{"formula": "Hf3ZrO8", "sg": "P1, #1", "case": "Zr 3d photoelectron line, reference: zirconium, in space group 194", "xc": "r2SCAN", "binding energy from the valence band top [eV]": 179.76, "binding energy shift [eV]": 0.96, "initial state part of the shift [eV]": -1.16, "screening part of the shift [eV]": 2.12}
{"formula": "Al3C", "sg": "R-3m, #166", "case": "germanium substituting for aluminum (12-fold site), 1 out of 21", "xc": "WC", "density of states within about 0.4 eV of the Fermi level [states/eV per atom]": 0.228}
{"formula": "ZnMnCrTe3", "sg": "P3m1, #156", "xc": "r2SCAN+rVV10", "density [g/cm³]": 6.11, "energy above competing phases [meV/atom]": 35, "cohesive energy [eV/atom]": 3.20, "states at Fermi level [per eV per atom]": 0.15}
{"formula": "Eu(NH3)2Cl2", "sg": "C2/m, #12", "xc": "r2SCAN+rVV10", "quadrupole coupling size (N) [MHz]": 3.51, "highest NQR line (N) [MHz]": 2.67, "field gradient Vzz (Cl) [×10²¹ V/m²]": -1.78, "field gradient's asymmetry (Cl)": 0.27, "quadrupole coupling size (Cl) [MHz]": 3.51, "highest NQR line (Cl) [MHz]": 1.78}
{"formula": "B2 HoMg(100)/pyrite-type RuSe2(100) stack", "xc": "r2SCAN+rVV10", "shortest distance across [Å]": 2.53, "interface dipole [eV]": -1.63}
{"formula": "Cu2MgS2", "sg": "P-3m1, #164", "xc": "r2SCAN+SOC", "undoped conductivity over relaxation time (a, 900 K) [×10¹⁸ per Ω m s]": 0.0018, "undoped conductivity over relaxation time (c, 900 K) [×10¹⁸ per Ω m s]": 0.0026}
{"formula": "Ca3TeS2", "sg": "P-3m1, #164", "xc": "r2SCAN+rVV10", "electron mass (in the ab plane) [m_e]": 0.40, "electron mass (along c) [m_e]": 0.43}
{"formula": "C14H18Br4GeN2", "sg": "C2/m, #12", "xc": "r2SCAN+rVV10", "hole mass (along b) [m_e]": 0.59, "hole mass (at 7° from c) [m_e]": 12}
{"formula": "Mg2HgO3", "sg": "Pmmn, #59", "xc": "r2SCAN+rVV10", "volume [Å³/atom]": 12}
{"formula": "LuV0.375Ni0.625O3", "sg": "Pnma", "case": "random alloy", "xc": "r2SCAN+U", "volume [Å³/atom]": 11}
{"formula": "Mg2MoO4(SeO3)", "sg": "P21, #4", "xc": "r2SCAN", "remark": "signs depend on the cell's orientation", "piezoelectric strain coefficient (d14) [pC/N]": -3.0, "piezoelectric strain coefficient (d16) [pC/N]": 2.0, "piezoelectric strain coefficient (d21) [pC/N]": -2.3, "piezoelectric strain coefficient (d22) [pC/N]": 10.3, "piezoelectric strain coefficient (d23) [pC/N]": -1.2, "piezoelectric strain coefficient (d25) [pC/N]": -8.4}
{"formula": "Sn2IF3", "sg": "C2221, #20", "xc": "r2SCAN", "largest longitudinal e [C/m²]": 0.03, "largest longitudinal d [pC/N]": 1.3, "largest shear d [pC/N]": 13.1, "size of hydrostatic d [pC/N]": 0.0, "largest longitudinal g [mV m/N]": 5.8, "largest thickness coupling k2 [%]": 0.0}